DFT results

monoclinic Li6LaYBi4 (No. 10) / SevenNet-0+D3(BJ) (machine-learned potential) / unit cell volume 270.1 Å³ / number of formula units Z 1
tetragonal Ag2CdGeS4 (No. 82) / r²SCAN+rVV10 / unit cell volume (Z = 2) 363.0 Å³
trigonal Th3N2 (No. 164) / DFT-r2SCAN / unit cell volume 205.2 Å³ / number of atoms in the cell 10 / volume per atom 20.52 Å³
Hf3ZrTi2Ni2 (I4mm) / DFT-PBEsol / unit cell volume 276.7 Å³ / number of formula units Z 2